At the SevenNet-l3i5 (machine-learned potential) level, Lu2Zr2S7 [Fd-3m, #227] shows a cell volume of 2041 Å³, a number of atoms in the cell of 88 and a volume per atom of 23.20 Å³.

According to DFT-HSE06, CaAg2Ge [R-3m, #166] has a cell volume (hexagonal axes) of 266.7 Å³ and a number of atoms in the cell of 12.

According to DFT-PBEsol, Ga4Al3Sb4As3 [R3m, #160] has a cell volume (hexagonal axes, Z = 3) of 1100 Å³ and a volume per atom of 26.20 Å³.

According to DFT-r2SCAN, WRuCuNi [Pmmm, #47] has a cell volume of 51.27 Å³ and a number of formula units Z of 1.